Simulation summary

1. monoclinic ordered ZnTe<sub>0.5</sub>S<sub>0.5</sub> in No. 8: r²SCAN cell volume per atom 24 Å^3/atom
2. tetragonal potassium zinc fluoride K<sub>3</sub>Zn<sub>2</sub>F<sub>7</sub> in No. 139, S<sub>F</sub>, 4e (0, 0, 0.31), under optimal growth conditions for forming this defect: r²SCAN with HSE06 band edges (remark: further charges may be stable) charge-state 0 formation energy (E<sub>F</sub> at the VB maximum) 2.49 eV, charge-state -1 formation energy (E<sub>F</sub> at the VB maximum) 5.85 eV
3. tetragonal ordered Zr<sub>0.5</sub>Ti<sub>0.5</sub>NiCuAl in No. 115: r²SCAN (remark: metallic, and in good metals electrons carry most of the heat) bulk-to-shear modulus ratio 2.47, longitudinal sound velocity 6.06 km/s, shear wave velocity 3.11 km/s, v<sub>m</sub> 3.49 km/s, Debye temperature (Θ<sub>D</sub>) 434 K, κ<sub>L</sub>,min 1.2 W/(m K)
4. La2NiAl4Ge2 in I4/mmm: r²SCAN net spin moment 0.1 μ_B/atom
5. orthorhombic Sb(SeO<sub>4</sub>)F<sub>3</sub> in No. 19: HSE06+D3 net spin moment 0.0 μ_B/atom
6. ZrTiTe4 in P2/m, +5.4% shear strain between [010] and [100]: LDA DOS near E<sub>F</sub> (about ±0.2 eV) 0.354 states/eV per atom, strain-induced change in total energy 5.274 meV per atom, stress in shear 1.114 GPa
7. trigonal CdGeTeO<sub>6</sub> in No. 149: GGA-PBEsol (remark: doubtful) hole conductivity effective mass (directional harmonic mean) 1.205 m0
8. La2RhAgBi4 in P-4m2: r²SCAN+rVV10 CIELAB lightness L* 75, CIELAB a* (+ red, − green) 1, b* 7, C* value in CIELAB color space 7
9. kesterite Ag<sub>2</sub>ZnSnTe<sub>4</sub>, H<sub>i</sub>, at the defect's most favorable μ limit: r²SCAN+rVV10 with HSE06 band edges defect formation energy at mid-gap 1.70 eV
10. tetragonal iron digermanide in No. 140: r²SCAN unit-cell edge length a 5.926 Å, c lattice constant 4.909 Å, density 7.748 g cm⁻³, average nearest-neighbor distance 2.522 Å, distance from germanium to the closest atom in its first coordination shell 2.556 Å, largest Ge–ligand distance in the first coordination shell 3.171 Å; vs measured: a = 5.909, c = 4.955 Å (CuAl2 type, neutron diffraction), density = 7.7 g/cm³ (tetragonal)
11. LaRh (010)/NaCl (100), fit 2: r²SCAN+rVV10 (remark: this method failed a lab check: work of separation) separation work 0.299 J/m²
12. monoclinic copper indium zirconium telluride CuInZrTe<sub>3</sub> in No. 11: r²SCAN+rVV10 bulk modulus K 33 GPa
13. ZrGeTe3 in Pnma: r²SCAN+rVV10 zirconium electric field gradient (V<sub>zz</sub>) -3.48 ×10²¹ V/m², η of the EFG at Zr 0.41, magnitude of C<sub>Q</sub>(Zr) 14.8 MHz, highest nuclear quadrupole resonance frequency of zirconium 4.31 MHz, germanium electric field gradient (V<sub>zz</sub>) -2.51 ×10²¹ V/m², η of the EFG at Ge 0.75
14. Ga2GeO5 in Cmcm, electrons: r²SCAN with spin–orbit coupling Seebeck coefficient at 300 K and a carrier concentration of 1e+18 cm⁻³ -331 uV/K, Seebeck coefficient at 300 K and a carrier concentration of 1e+19 cm⁻³ -149 uV/K, Seebeck coefficient at 300 K and a carrier concentration of 1e+20 cm⁻³ -40 uV/K
15. rhombohedral calcium thorium nitride Ca<sub>2</sub>ThN<sub>2</sub> in No. 166: r²SCAN+rVV10 bulk modulus K 71 GPa
16. Zn4SSeTe2 in P3m1: SevenNet-l3i5 (machine-learned potential) bulk modulus K 50 GPa